Computed values

r²SCAN+D4 gives (As4S4)2(SCl2) in P1 a crystallographic density D_x of 3.08 g/cc.
DFT-r2SCAN predicts that sodium palladium oxide (NaPd3O6) in C2/m has a crystallographic density D_x of 5.19 g/cc and a cohesive energy of 3.73 eV atom⁻¹.
DFT-r2SCAN predicts that the Li-Mo-Re-Al compound Li2MoReAl2 in P4/nmm has a crystallographic density D_x of 5.93 g/cc, a decomposition energy ΔE_d (compound minus competing phases) of 32 meV atom⁻¹, a cohesive energy of 4.12 eV atom⁻¹ and a DOS at E_F of 0.40 per eV per atom.
DFT-r2SCAN gives potassium chromium arsenide (K2Cr3As3) in Amm2 (spin-paired calculation) a crystallographic density D_x of 4.29 g/cc, a cohesive energy of 2.89 eV atom⁻¹ and a DOS at E_F of 0.44 per eV per atom.
r²SCAN+rVV10 predicts that CaIrO3 in Pnma has a crystallographic density D_x of 8.23 g/cc, a decomposition energy ΔE_d (compound minus competing phases) of 42 meV atom⁻¹, a cohesive energy of 5.58 eV atom⁻¹ and a DOS at E_F of 0.32 per eV per atom.
DFT-r2SCAN predicts that Pt2GaSb in P-6m2 has a crystallographic density D_x of 12.80 g/cc, a decomposition energy ΔE_d (compound minus competing phases) of 42 meV atom⁻¹, a cohesive energy of 4.74 eV atom⁻¹ and a DOS at E_F of 0.36 per eV per atom.
r²SCAN+U+rVV10 gives Ti2BrCl3 in Ima2 a crystallographic density D_x of 3.22 g/cc and a decomposition energy ΔE_d (compound minus competing phases) of 17 meV atom⁻¹.
DFT-PBEsol predicts that MgCdGa in F-43m has a crystallographic density D_x of 5.29 g/cc and a DOS at E_F of 0.35 per eV per atom.